Calculated properties

1. AlBa2LiSi2 [Ibam, No. 72]: r2SCAN+rVV10 volume of the conventional unit cell (24 atoms) 628.3 Å³
2. GaCu3Mn3Ge [Amm2, No. 38]: r²SCAN volume of the conventional unit cell (16 atoms) 214.2 Å³
3. Y2ScGaN4 [R-3m]: PET-OMat-S (machine-learned potential) volume of the conventional unit cell (hexagonal axes) 304.0 Å³, number of formula units Z 3
4. GaAgPtIn [F-43m, No. 216]: GGA-PBEsol volume of the conventional unit cell 275.9 Å³, number of formula units Z 4
5. Sc5C [R-3m, No. 166]: GGA-PBEsol volume of the conventional unit cell (hexagonal axes, 18 atoms) 372.5 Å³, volume per atom 20.69 Å³
6. half-Heusler MnIrSb: MACE-MPA-0 (machine-learned potential) volume of the conventional unit cell 228.3 Å³, number of atoms in the cell 12
7. Ni4Fe3 [Immm, No. 71]: PET-OMat-S (machine-learned potential) volume of the conventional unit cell (14 atoms) 156.2 Å³
8. CsTaP2O8 [C2/m, No. 12]: r²SCAN volume of the conventional unit cell (Z = 2) 406.3 Å³